First-principles data

Within DFT-PBEsol, GaAl3P2As2 in Cmm2 is found to have a unit-cell volume (16 atoms) of 345.3 Å³.

Within DFT-PBE, cubic K2SeBr6 in Fm-3m is found to have a unit-cell volume of 1216 Å³ and a number of formula units Z of 4.

Within DFT-r2SCAN, TiGeSi in Fdd2 is found to have a unit-cell volume of 357.4 Å³ and a number of formula units Z of 8.

Co3RhSi2 in P4/nmm was studied in DFT-r2SCAN, where its unit-cell volume equals 140.2 Å³ and its number of formula units Z equals 2.

BeCd2 in Amm2 was studied in DFT-PBE, where its unit-cell volume equals 232.2 Å³ and its number of formula units Z equals 4.

Within DFT-PBEsol, TiNiAl3 in Cmcm is found to have a unit-cell volume (20 atoms) of 286.7 Å³.

Within DFT-r2SCAN, Ti2Pt9Ge in P4/mmm is found to have a unit-cell volume of 181.6 Å³, a number of formula units Z of 1 and a volume per atom of 15.13 Å³.

Within DFT-PBE, RuNi in P4/mmm is found to have a unit-cell volume of 24.77 Å³, a number of formula units Z of 1 and a volume per atom of 12.38 Å³.

Within PET-OMat-S (machine-learned potential), Ag2LiZn in P4/mmm is found to have a unit-cell volume of 63.58 Å³ and a number of formula units Z of 1.

Within DFT-HSE06, Be2(BO3)(HF2) in C2 is found to have a unit-cell volume (18 atoms) of 192.1 Å³.

Within DFT-r2SCAN, SnSb2Te4 in C2/m (remark: doubtful: the cells may differ in a second way, such as a distortion that only some of them made, so their differences needn't come from the stated change) is found to have a unit-cell volume of 447.3 Å³ and a number of formula units Z of 2.

fcc Cu was studied in DFT-r2SCAN, where its unit-cell volume equals 45.89 Å³, its number of atoms in the cell equals 4 and its volume per atom equals 11.47 Å³.

LaWO5 in P2_1/c was studied in r²SCAN+rVV10, where its unit-cell volume (Z = 4) equals 444.1 Å³ and its volume per atom equals 15.86 Å³.

Within PET-OMat-S (machine-learned potential), Ga3AlP3N in R3m is found to have a unit-cell volume (hexagonal axes) of 436.2 Å³ and a number of atoms in the cell of 24.

Mn2WBr7 in P2 was studied in r²SCAN+U+rVV10, where its unit-cell volume (20 atoms) equals 647.2 Å³ and its volume per atom equals 32.36 Å³.

CaAl2Si2-type BaMg2As2 in P-3m1 was studied in DFT-PBE, where its unit-cell volume equals 137.4 Å³, its number of formula units Z equals 1 and its volume per atom equals 27.47 Å³.